DFT results

compound & symmetry & method & result \\
\hline
YCO & #12 & SevenNet-l3i5 (machine-learned potential) & conventional cell volume 171.9 Å³; number of atoms in the cell 12; volume per atom 14.32 Å³ \\
rock-salt LiCl & Fm-3m & PBE & conventional cell volume 136.6 Å³; number of atoms in the cell 8 \\
VCo2Pb & Fm-3m & PET-OMat-S (machine-learned potential) & unit cell volume (Z = 4) 230.9 Å³ \\
(SO2)(SOF2) & P-1 & r²SCAN+D4 & volume of the unit cell (14 atoms) 239.7 Å³; volume per atom 17.12 Å³ \\
ilmenite NaSbO$_3$ & - & r2SCAN & volume of the unit cell (hexagonal axes, Z = 6) 387.3 Å³ \\
ScNbGe & P4/nmm & PBEsol & cell volume 110.9 Å³; number of formula units Z 2 \\
Sb$_2$Te$_3$ & #15 & r²SCAN+D4 & unit-cell volume 632.0 Å³; number of atoms in the cell 20 \\
KHgF$_3$ & #221 & r2SCAN & unit cell volume (Z = 1) 92.25 Å³ \\
CsAuO$_2$ & #63 & PBE & unit-cell volume (16 atoms) 415.5 Å³ \\
Cs2ThF6 & P-3, no. 147 & PBEsol & cell volume V (Z = 1) 194.8 Å³ \\
gamma-MoC & - & PBEsol & cell volume V 20.35 Å³; number of atoms in the cell 2 \\
Y$_2$FeC$_2$ & #12 & r2SCAN & unit cell volume 320.2 Å³; number of formula units Z 4; volume per atom 16.01 Å³ \\
Sr2RuSnO6 & P4/mmm, no. 123 & PBE & unit cell volume 131.8 Å³; number of formula units Z 1; volume per atom 13.18 Å³ \\
Ba$_3$Sn$_3$N$_4$ & #5 & r2SCAN & unit cell volume 2041 Å³; number of formula units Z 8 \\
CdZn$_2$Be$_2$S$_5$ & #5 & r²SCAN+rVV10 & volume of the conventional unit cell (Z = 2) 361.2 Å³ \\
In$_2$Si$_2$O$_7$ & #12 & r2SCAN & cell volume 263.8 Å³; number of atoms in the cell 22; volume per atom 11.99 Å³ \\